{"compound": "Br4LiTl", "space_group": "P21/c", "method": "r2SCAN+rVV10", "total magnetic moment per formula unit [μB]": 0.00}
{"compound": "F3K3O4Tc2", "space_group": "I4/mmm", "method": "r2SCAN meta-GGA", "total magnetic moment per formula unit [μB]": 0.00}
{"compound": "AgI6TaXe2", "space_group": "Fm-3m", "method": "HSE06 hybrid DFT", "total magnetic moment per formula unit [μB]": 0.00}
{"compound": "CaFeO6SnSr", "space_group": "F-43m", "method": "r2SCAN+U", "total magnetic moment per formula unit [μB]": 4.0}
{"compound": "Ir2Ni29O32", "space_group": "R-3m", "method": "r2SCAN+U", "total magnetic moment per formula unit [μB]": 2.00}
{"compound": "AsSSc", "space_group": "Pnma", "method": "r2SCANh", "total magnetic moment per formula unit [μB]": 0.00}
{"compound": "Nd2PtIn", "space_group": "Fm-3m", "method": "r2SCAN meta-GGA", "remark": "4f moments left out", "total magnetic moment per formula unit [μB]": 0.00}
{"compound": "Eu2SeSnTe2", "space_group": "Imm2", "method": "HSE06 hybrid DFT", "remark": "another spin order may be lower", "total magnetic moment per formula unit [μB]": 14.00}